| Formula | Symmetry | System | Theory | Remark | Formation energy E_f [eV] |
|---|---|---|---|---|---|
| GaTi₂ | P6₃/mmc, #194 | neutral gallium-site vacancy, Ga-rich | r2SCAN meta-GGA | - | 3.15 |
| B₂₀Ni₂₁Zn₂ | I4/mmm, #139 | neutral boron-site vacancy, site 16n at 0 0.3 0.35, B-rich | r2SCAN meta-GGA | - | 0.82 |
| AuCuPt₄ | P4/mmm, #123 | neutral gold-site vacancy, 24-atom cell, from the pure elements | r2SCAN+SOC | doubtful: it includes the strain energy of another functional's geometry | 0.87 |
| C₇GeSi₇Sn | Cm, #8 | neutral germanium antisite on the silicon site (site 5 of 7), 48-atom cell, from the pure elements | PET-OMAD-S (machine-learned potential) | - | 1.11 |
| Ba2AlTaO6 | Fm-3m | neutral Ta-on-Al antisite, 40-atom cell, from the pure elements | r2SCAN+D3(BJ) | - | 2.48 |
| Ta3MoS7Se | R3m | neutral S vacancy (site 4 of 7), 36-atom cell, from the pure elements | rev-vdW-DF2 | doubtful: it includes the strain energy of another functional's geometry | 3.06 |
| ordered Hf₀.₂Zr₀.₂Ti₀.₆N | I4mm, #107 | neutral titanium-site vacancy (site 1 of 3), 50-atom cell, from the pure elements | r2SCAN meta-GGA | - | 2.04 |
| Sr2CrN3 | P-1 | neutral N vacancy, site 2i at 0.31 0.92 0.49, N-rich | r2SCAN meta-GGA | - | 2.77 |
| AgAl₇ | R3̄m, #166 | neutral interstitial hydrogen atom, 32-atom cell, Ag-rich | SevenNet-0 (machine-learned potential) | - | 0.77 |
| Ca10(O2)(PO4)6 | P-3 | neutral O vacancy, site 2c at 0 0 0.11, O-rich | r2SCAN meta-GGA | - | 1.21 |
| Ba3Ga2Si2 | Immm | neutral Si vacancy, 35-atom cell, from the pure elements | PET-OMat-S (machine-learned potential) | - | 1.52 |
| chromium diarsenide | Pnn2, #34 | neutral interstitial copper atom, 36-atom cell, As-rich | SCAN+rVV10 | doubtful: it includes the strain energy of another functional's geometry | 2.07 |
| Ga2SbBi | P-4m2 | neutral Sb-on-Bi antisite, 32-atom cell, from the pure elements | DFT-LDA | doubtful: it includes the strain energy of another functional's geometry | -0.24 |
| CrRh₈ | I4/mmm, #139 | neutral chromium antisite on the rhodium site (next to 2 Cr and 10 Rh), 27-atom cell, Rh-rich | DFT (PBEsol) | doubtful: the cells may differ in a second way, such as a distortion that only some of them made, so their differences needn't come from the stated change | 0.44 |
| ScSnY | P4/nmm, #129 | neutral tin antisite on the scandium site, 24-atom cell, from the pure elements | BLYP | doubtful: it includes the strain energy of another functional's geometry | 0.45 |
| Ba5Ga2Al3Sn | P-6m2 | neutral Ga-on-Sn antisite, 44-atom cell, from the pure elements | DFT-LDA | doubtful: it includes the strain energy of another functional's geometry | 1.40 |
| As₃Ga₅Te₃ | Cm, #8 | neutral gallium-site vacancy, Ga-rich | r2SCAN+rVV10 | - | 2.09 |
| In₃Sn | P4/mmm, #123 | neutral interstitial boron atom, 32-atom cell, In-rich | r2SCAN meta-GGA | doubtful | 2.06 |
| Ti2WMoS8 | Imm2 | neutral S vacancy (site 1 of 4), 24-atom cell, from the pure elements | HSE06+D3(BJ) | doubtful: it includes the strain energy of another functional's geometry | 4.21 |
| AuNaS | P6₃/mmc, #194 | neutral sulfur-site vacancy, 24-atom cell, from the pure elements | r2SCAN meta-GGA | doubtful: the cell's symmetry or starting geometry may have kept it from a lower structure | 1.83 |
| Ir₂Si₂Y | P4/nmm, #129 | neutral silicon-site vacancy (5-fold site), 30-atom cell, from the pure elements | DFT (PBEsol) | - | 4.05 |
| CN₂Nb₂V | P3m1, #156 | neutral vanadium-site vacancy (next to 3 C and 3 N), 48-atom cell, from the pure elements | r2SCAN+rVV10 | doubtful: it includes the strain energy of another functional's geometry | 4.15 |
| CoHfSi | Pnma, #62 | neutral interstitial cobalt, 24-atom cell, from the pure elements | r2SCAN-L | doubtful: it includes the strain energy of another functional's geometry | 2.52 |
| Ni7Pt | Fm-3m | neutral Ni vacancy, site 4a at 0 0 0, Ni-rich | r2SCAN meta-GGA | - | 1.39 |
| Sb₂TaTi₅ | P4̄m2, #115 | neutral titanium antisite on the antimony site, 32-atom cell, from the pure elements | DFT (PBEsol) | - | 1.39 |
| palladium(II) selenide | R3m, #160 | neutral palladium antisite on the selenium site, 30-atom cell, Se-rich | HSE06 hybrid DFT | doubtful: it includes the strain energy of another functional's geometry | 2.05 |
| Hf₆N₈Sc | Fm3̄m, #225 | neutral scandium antisite on the hafnium site, 30-atom cell, from the pure elements | r2SCAN meta-GGA | doubtful | -0.33 |
| beryllium silicon nitride | Pmc2₁, #26 | neutral nitrogen-site vacancy, N-rich | r2SCAN meta-GGA | - | 6.27 |
| Sb₃SnTe₄Y₈ | R3̄m, #166 | neutral yttrium-site vacancy (next to 3 Sb and 3 Te), 32-atom cell, from the pure elements | r2SCAN+SOC | doubtful: it includes the strain energy of another functional's geometry | 1.96 |
| CuInSSe | I2₁2₁2₁, #24 | neutral sulfur-site vacancy, S-rich | r2SCAN meta-GGA | - | 2.30 |
| Co₃Fe₂Ge | P3̄m1, #164 | neutral germanium-site vacancy, 36-atom cell, from the pure elements | GAM | doubtful: it includes the strain energy of another functional's geometry | 3.99 |
| HfTiSi2O8 | C222 | neutral Hf vacancy, 48-atom cell, from the pure elements | r2SCAN meta-GGA | - | 15.55 |